{"formula": "W5Si3-type Cr₅Si₃", "xc": "revPBE", "conventional cell volume [Å³]": 382.1, "number of formula units Z": 4}
{"formula": "Li2Co6Pd2In3", "sg": "P63/mmc", "xc": "DFT (PBE)", "volume of the unit cell (Z = 2) [Å³]": 388.7}
{"formula": "gamma-AgMgSb", "xc": "r²SCAN+rVV10", "unit cell volume (12 atoms) [Å³]": 272.5}
{"formula": "CaGa₂Mg₂", "sg": "I4/mmm, no. 139", "xc": "DFT (PBEsol)", "cell volume (Z = 2) [Å³]": 222.0}
{"formula": "Li₅N₃Ni₃", "sg": "P6̄2m, no. 189", "xc": "DFT (PBE)", "volume of the conventional unit cell [Å³]": 128.3, "number of formula units Z": 1, "volume per atom [Å³]": 11.66}
{"formula": "Al₄CoIrNi₂", "sg": "Pmm2, no. 25", "xc": "PET-OMat-S (machine-learned potential)", "cell volume [Å³]": 99.70, "number of atoms in the cell": 8}
{"formula": "C₂SbV₄Zn", "sg": "P6̄m2, no. 187", "xc": "r²SCAN+SOC", "conventional cell volume [Å³]": 101.7, "number of atoms in the cell": 8}
{"formula": "Cs₂LiSb", "sg": "Cmcm, no. 63", "xc": "r2SCAN meta-GGA", "volume of the conventional unit cell [Å³]": 703.6, "number of formula units Z": 4}
{"formula": "RbBeVO4", "sg": "F-43m", "xc": "PBE0", "unit cell volume [Å³]": 446.0, "number of formula units Z": 4, "volume per atom [Å³]": 15.93}
{"formula": "O₄SiSn", "sg": "I4₁/amd, no. 141", "xc": "PW91", "cell volume V (24 atoms) [Å³]": 269.0, "volume per atom [Å³]": 11.21}
{"formula": "Al₂CoZr₆", "sg": "P6̄2m, no. 189", "xc": "r2SCAN meta-GGA", "cell volume V (9 atoms) [Å³]": 181.6, "volume per atom [Å³]": 20.18}
{"formula": "GaZr₃", "sg": "Pmmn, no. 59", "xc": "DFT (PBEsol)", "volume of the conventional unit cell (Z = 2) [Å³]": 160.9}
{"formula": "C₂In₂LaN", "sg": "P3̄m1, no. 164", "xc": "r2SCAN meta-GGA", "unit cell volume [Å³]": 91.30, "number of formula units Z": 1}
{"formula": "TiGe", "sg": "F-43m", "xc": "DFT-LDA", "volume of the conventional unit cell (8 atoms) [Å³]": 186.5}
{"formula": "Au₂CdGeNi₂", "sg": "P6̄m2, no. 187", "xc": "DFT (PBE)", "unit cell volume [Å³]": 93.44, "number of atoms in the cell": 6, "volume per atom [Å³]": 15.57}
{"formula": "L21 Pd₂SnTm", "xc": "r2SCAN meta-GGA", "volume of the conventional unit cell (16 atoms) [Å³]": 299.0, "volume per atom [Å³]": 18.69}
{"formula": "Ag₂AuTi", "sg": "P4/mmm, no. 123", "xc": "EAM (force field)", "unit cell volume (4 atoms) [Å³]": 70.09}
{"formula": "LaMo3N5", "sg": "Pm", "xc": "r2SCAN meta-GGA", "unit-cell volume (Z = 8) [Å³]": 886.3, "volume per atom [Å³]": 12.31}
{"formula": "CoMnO₆Tl₂", "sg": "P2₁/c, no. 14", "xc": "r²SCAN+U", "unit-cell volume [Å³]": 223.0, "number of formula units Z": 2, "volume per atom [Å³]": 11.15}
{"formula": "AgAlGeO₄", "sg": "I4̄, no. 82", "xc": "PET-OMAD-S (machine-learned potential)", "unit cell volume [Å³]": 198.5, "number of formula units Z": 2}
{"formula": "Ba₃Lu₄O₉", "sg": "R3, no. 146", "xc": "r²SCAN+D3(BJ)", "conventional cell volume (hexagonal axes, Z = 3) [Å³]": 767.8}
{"formula": "Ga₅P₄Sb", "sg": "Cm, no. 8", "xc": "HSE06 hybrid DFT", "unit cell volume [Å³]": 437.7, "number of atoms in the cell": 20, "volume per atom [Å³]": 21.88}
{"formula": "Re₂S₂Se₄W", "sg": "Cm, no. 8", "xc": "rev-vdW-DF2", "unit-cell volume (18 atoms) [Å³]": 355.4}
{"formula": "Ga₂LaNi₂Sc", "sg": "C2/m, no. 12", "xc": "DFT (PBEsol)", "cell volume V (12 atoms) [Å³]": 213.5}
{"formula": "A15 IrNb₃", "xc": "WC", "volume of the unit cell [Å³]": 133.9, "number of atoms in the cell": 8, "volume per atom [Å³]": 16.74}
{"formula": "PtSSe₂SiTe", "sg": "Cm, no. 8", "xc": "PBE+D3(BJ)", "unit cell volume [Å³]": 251.9, "number of atoms in the cell": 12, "volume per atom [Å³]": 20.99}
{"formula": "Al₂BLaOs₂", "sg": "P4/mmm, no. 123", "xc": "PET-OMat-S (machine-learned potential)", "unit cell volume [Å³]": 101.8, "number of atoms in the cell": 6}
{"formula": "CNTi₂", "sg": "P6̄m2, no. 187", "xc": "DFT (PBEsol)", "volume of the conventional unit cell (Z = 1) [Å³]": 45.28}
{"formula": "chalcopyrite CuGaSe₂", "xc": "DFT (PBEsol)", "conventional cell volume (Z = 4) [Å³]": 343.5}
{"formula": "Mg₃Na₂Te₄", "sg": "P4̄3m, no. 215", "xc": "DFT-LDA", "unit-cell volume (Z = 1) [Å³]": 287.9}
{"formula": "RuNiSi2", "sg": "P4mm", "xc": "vdW-DF2", "unit cell volume (4 atoms) [Å³]": 54.14}
{"formula": "Ca₃Cu₂Ga", "sg": "P4/mmm, no. 123", "xc": "DFT (PBEsol)", "conventional cell volume [Å³]": 132.1, "number of atoms in the cell": 6}